DFT results

We ran rigid-ion Morse (force field) on Sr2ZrTiO6 (Fm-3m) and found that its conventional cell volume is 525.8 Å³ and its number of formula units Z is 4.
We ran PET-OMat-S (machine-learned potential) on ordered ZnTe$_{0.25}$Se$_{0.75}$ (P$\bar{4}$3m) and found that its conventional cell volume (8 atoms) is 200.7 Å³.
When ordered PbSe$_{0.5}$S$_{0.5}$ (P4/mmm) is calculated with DFT-LDA, the conventional cell volume (4 atoms) is 103.3 Å³ and the volume per atom is 25.83 Å³.
When Co$_{2}$Ga$_{2}$Ir$_{2}$MnZn (P4mm) is calculated with BEEF-vdW, the conventional cell volume is 104.8 Å³, the number of formula units Z is 1 and the volume per atom is 13.10 Å³.
We ran DFT (PBEsol) on BrCl$_{4}$ILi$_{6}$ (Cmmm) and found that its conventional cell volume (Z = 2) is 452.1 Å³.
When Zr2C (C2/m) is calculated with HISS, the conventional cell volume (6 atoms) is 102.9 Å³.
When AuFe$_{7}$ (Im$\bar{3}$m) is calculated with DFT (r2SCAN), the conventional cell volume (Z = 2) is 202.7 Å³.
When Al$_{6}$OsReU$_{4}$ (P$\bar{3}$m1) is calculated with DFT (r2SCAN) (remark: doubtful), the conventional cell volume is 225.0 Å³, the number of formula units Z is 1 and the volume per atom is 18.75 Å³.
When α-GeTe (R3m) is calculated with DFT-LDA, the conventional cell volume (hexagonal axes, 6 atoms) is 156.5 Å³.
When C$_{2}$Si$_{5}$Sn$_{7}$ (R3m) is calculated with DFT (r2SCAN), the conventional cell volume (hexagonal axes) is 977.3 Å³, the number of formula units Z is 3 and the volume per atom is 23.27 Å³.
We ran vdW-DF2 on AsCdInS (R3m) and found that its conventional cell volume (hexagonal axes, 12 atoms) is 363.6 Å³.
When Al$_{2}$Ga$_{6}$Sc (P6/mmm) is calculated with DFT-LDA, the conventional cell volume is 151.2 Å³ and the number of atoms in the cell is 9.
When BeCoF$_{5}$ (C2/c) is calculated with r2SCAN+U, the conventional cell volume is 345.5 Å³, the number of atoms in the cell is 28 and the volume per atom is 12.34 Å³.
We ran DFT (r2SCAN) on ordered Ta$_{0.5}$Nb$_{0.5}$W$_{3}$ (P4/mmm) and found that its conventional cell volume (8 atoms) is 130.4 Å³.
We ran DFT (r2SCAN) on alpha-Ta and found that its conventional cell volume (2 atoms) is 36.20 Å³.
When cubic perovskite KZnF$_{3}$ is calculated with optB86b-vdW, the conventional cell volume (Z = 1) is 67.65 Å³.